Computed values

CaO6PtTe [P312, no. 149], temperature: 300, mass of: Ca, mass: 138.9 by Boltzmann equation in r2SCAN, with Ca's mass set to 138.9 -> relative coherence contribution to the lattice thermal conductivity at 300 K (BTE, r2SCAN, one element's mass changed) 0.84 %, four-phonon contribution to the total scattering rate of heat-carrying phonons at 300 K with one element's mass modified (BTE, r2SCAN) 6.4 %, mean free path above which phonons carry half of the heat at 300 K (Boltzmann transport equation, r²SCAN, altered mass for one element) 45.1 nm, BTE-calculated LTC along the a axis at 300 K using r2SCAN with one element assigned a different mass 14.65 W/(m·K), κl,b (300 K, BTE, r2SCAN, mass substitution on one element) 14.65 W/(m·K), c-axis lattice thermal conductivity at 300 K from the Boltzmann transport equation in r2SCAN with the atomic mass of one element altered 5.66 W/(m·K)
ordered CdSnAs0.5P1.5 [C2, no. 5], temperature: 300, mass of: Sn, mass: 72.6 by Boltzmann equation in r2SCAN, with Sn's mass set to 72.6 -> relative coherence contribution to the lattice thermal conductivity at 300 K (BTE, r2SCAN, one element's mass changed) 0.49 %, four-phonon contribution to the total scattering rate of heat-carrying phonons at 300 K with one element's mass modified (BTE, r2SCAN) 13.8 %, mean free path above which phonons carry half of the heat at 300 K (Boltzmann transport equation, r²SCAN, altered mass for one element) 314.1 nm, BTE-calculated LTC along the a axis at 300 K using r2SCAN with one element assigned a different mass 9.73 W/(m·K), κl,b (300 K, BTE, r2SCAN, mass substitution on one element) 9.11 W/(m·K), c-axis lattice thermal conductivity at 300 K from the Boltzmann transport equation in r2SCAN with the atomic mass of one element altered 10.05 W/(m·K)